{"compound": "fcc palladium(100)/cubic LaMg(100) interface", "method": "r²SCAN+rVV10", "interface separation energy [J m⁻²]": 4.16, "smallest cross-interface atomic separation [Å]": 2.77, "work function difference (Pd minus LaMg) [eV]": 2.64}
{"compound": "CsBi2F7", "space_group": "Cmmm", "system": "at 2.5 GPa", "method": "HSE06+BSE", "E_b^exc of the direct-exciton ground state [eV]": 1.026, "E_opt (first bright exciton) [eV]": 3.929, "refractive index at 589 nm including excitonic effects": 1.908}
{"compound": "Ru4ZnSi3", "space_group": "P4/mmm", "method": "HSE06", "calculated bandgap energy [eV]": 0.00}
{"compound": "TiNb2C3", "space_group": "C2/m", "system": "(10-1)-oriented surface, top layer TiNb2C3, then TiNb2C3", "method": "r²SCAN", "WF [eV]": 3.63}
{"compound": "KSr2Cr2F11", "space_group": "I4/mmm", "method": "r²SCAN with spin–orbit coupling", "orbital magnetic moment of chromium with spins along c [μB]": -0.024, "μ_orb of Cr (spins ∥ a) [μB]": -0.025}
{"compound": "MgTi", "space_group": "P4/nmm", "method": "r²SCAN", "average atomic basin volume of magnesium from Bader analysis [Å³]": 13.2, "average atomic basin volume of titanium from Bader analysis [Å³]": 23.6}
{"compound": "PuNi3-type YNi3", "method": "r²SCAN", "u_rms,∥c(Y, 298 K) [Å]": 0.080, "rms thermal displacement of Y atoms normal to the c axis at 298 K [Å]": 0.081, "u_rms,∥c(Ni, 298 K) [Å]": 0.075, "rms thermal displacement of Ni atoms normal to the c axis at 298 K [Å]": 0.080}
{"compound": "Ca3Co2Ga3", "space_group": "C2/m", "method": "r²SCAN", "⟨q_Bader⟩(Ca) [e]": 1.33, "⟨q_Bader⟩(Co) [e]": -0.68, "⟨q_Bader⟩(Ga) [e]": -0.87}
{"compound": "Li2MnBr5", "space_group": "Cm", "method": "r²SCAN+U+rVV10 shifted to the HSE06 gap", "calculated onset–gap separation (E_onset − E_gap) [eV]": 0.28, "direct absorption edge (α = 10 μm⁻¹) [eV]": 2.04, "photovoltaic efficiency limit of a 0.5 μm film from direct optical transitions [%]": 22.6}
{"compound": "Mn8O10Cl3", "space_group": "P1", "method": "r²SCAN+U", "per-atom electron population of the occupied Mn(3d) states": 4.9, "occupied Mn 3d band center relative to the valence band maximum [eV]": -3.70, "per-atom electron population of the occupied O(2p) states": 5.1, "occupied O 2p band center relative to the valence band maximum [eV]": -3.59, "per-atom electron population of the occupied Cl(3p) states": 5.6, "occupied Cl 3p band center relative to the valence band maximum [eV]": -3.20}
{"compound": "Sc4SbTe3", "space_group": "I4/mmm", "method": "r²SCAN", "Drude plasma frequency in the a direction [eV]": 4.6, "ħω_p,c [eV]": 2.6}
{"compound": "Sr2Ag2Sn3", "space_group": "C2/m", "method": "r²SCAN", "resistivity × MFP, worst axis [×10⁻¹⁶ Ω m²]": 23.9}
{"compound": "amorphous Se55Ge37Te8", "method": "r²SCAN+rVV10", "remark": "a learned potential made the glass", "mass density ρ_m [g/cm^3]": 4.505, "E-modulus [GPa]": 20.805, "average atomic coordination": 2.727, "mean bond length [Å]": 2.428, "energy of formation [eV/atom]": -0.157}
{"compound": "SrPuGe", "space_group": "P4/nmm", "method": "r²SCAN", "calculated band gap of the insulating spin channel [eV]": 0.53}
{"compound": "InCdGaF6", "space_group": "P312", "method": "r²SCAN", "lowest zone-centre optic mode frequency (negative when imaginary) [cm⁻¹]": 49.18, "orientationally averaged electronic relative permittivity ε_r,∞": 2.638, "directionally averaged long-wavelength refractive index": 1.624, "refractive index difference n_e − n_o": -0.001}
{"compound": "La2Pd3AuAl4", "space_group": "P-4m2", "method": "r²SCAN", "remark": "metallic, and in good metals electrons carry most of the heat", "ratio of bulk to shear moduli (K/G)": 5.02, "longitudinal acoustic velocity [km s⁻¹]": 4.18, "shear wave velocity [km s⁻¹]": 1.66, "mean sound speed [km s⁻¹]": 1.88, "T_D [K]": 206, "glass limit of κ_lat [W/m·K]": 0.57}
{"compound": "Cs2PdAs2", "space_group": "Cmcm", "system": "negative charge carriers (e⁻)", "method": "HSE06 with spin–orbit coupling", "Seebeck coefficient at 900 K and a carrier concentration of 1e+18 cm⁻³ [μV K⁻¹]": -722, "Seebeck coefficient at 900 K and a carrier concentration of 1e+19 cm⁻³ [μV K⁻¹]": -528, "Seebeck coefficient at 900 K and a carrier concentration of 1e+20 cm⁻³ [μV K⁻¹]": -331, "Seebeck coefficient at 900 K and a carrier concentration of 1e+21 cm⁻³ [μV K⁻¹]": -141}
{"compound": "ScHfGa6", "space_group": "P4/mmm", "method": "r²SCAN", "absorption cross section per particle volume (C_abs/V) for a small sphere immersed in water, 400 to 700 nm [μm²/μm³]": 11, "absorption cross section per particle volume (C_abs/V) for a small sphere immersed in water, 700 to 1350 nm [μm²/μm³]": 4.5}
{"compound": "MnUSe4", "space_group": "P2/m", "method": "HSE06", "calculated E_g (one spin channel) [eV]": 2.47}
{"compound": "SrMg2SnGe", "space_group": "I4mm", "method": "r²SCAN", "real part of the dielectric function at 633 nm": 5.8, "imaginary part of the relative permittivity at 633 nm": 19}
{"compound": "Sc2InN", "space_group": "P63/mmc", "method": "PBEsol", "bulk modulus K [GPa]": 109}
{"compound": "Cu9V4O18Cl2", "space_group": "P-1", "method": "r²SCAN", "energy above the convex hull [meV/atom]": 0.0, "energy of cohesion [eV/atom]": 4.77, "mass per unit volume [g/cm^3]": 4.27}
{"compound": "ZrTi", "space_group": "Amm2", "method": "r²SCAN", "real part of the dielectric function at 633 nm": -2.3, "imaginary part of the relative permittivity at 633 nm": 26}
{"compound": "Sc3Te4", "space_group": "Pbam", "method": "r²SCAN+rVV10", "remark": "metallic, and in good metals electrons carry most of the heat", "ratio of bulk to shear moduli (K/G)": 1.39, "longitudinal acoustic velocity [km s⁻¹]": 4.13, "shear wave velocity [km s⁻¹]": 2.51, "mean sound speed [km s⁻¹]": 2.77, "T_D [K]": 270, "glass limit of κ_lat [W/m·K]": 0.55}